Simulation summary

formula & symmetry & theory & states at the Fermi level [per eV per atom] \\
\hline
tetragonal ScNi$_{4}$Cu$_{2}$ & I4/mmm & r2SCAN & 0.60 \\
monoclinic Y$_{3}$ScAs$_{4}$ & P2/c & r2SCAN & 0.080 \\
Ba5La3Se8 & R-3m & r2SCAN+rVV10 & 0.39 \\
orthorhombic VIr$_{2}$Pd & Amm2 & r2SCAN & 0.67 \\
hexagonal Sc$_{3}$PdGa$_{5}$ & P$\bar{6}$2m & r2SCAN & 0.26 \\
cubic Pd$_{7}$Au & Fm$\bar{3}$m & r2SCAN & 1.23 \\
monoclinic TiTaF & Cm & r2SCAN+rVV10 & 0.75 \\
La6InSi2 & Immm & r2SCAN & 0.78 \\